{"formula": "Y6SnGe2Te3", "sg": "C2/m, No. 12", "xc": "r2SCAN+rVV10", "Vzz at the Sn nucleus [×10²¹ V/m²]": 3.13, "Sn quadrupolar asymmetry parameter ηQ": 0.53, "Vzz at the Ge nucleus [×10²¹ V/m²]": 0.79, "Ge quadrupolar asymmetry parameter ηQ": 0.07, "abs(CQ) for Ge [MHz]": 3.76, "highest pure quadrupole resonance frequency of germanium [MHz]": 0.626}
{"formula": "K2H6SiO6", "sg": "R-3, No. 148", "xc": "DFT (r2SCAN)", "remark": "without LO-TO splitting", "maximum zone-center phonon frequency (no LO-TO splitting) [cm⁻¹]": 3654}
{"formula": "BaAuGe", "case": "(11-20)-oriented slab, ~9 Å thick, indexed on the ordered crystal's axes", "xc": "rVV10", "work function φ [eV]": 3.41}
{"formula": "MnNi2Pt9", "sg": "P4/mmm", "xc": "r2SCAN + SOC", "magnetocrystalline anisotropy constant [MJ/m³]": -0.84, "anisotropy energy E_ani [meV per magnetic atom]": -0.30, "spin magnetisation [T]": 0.52}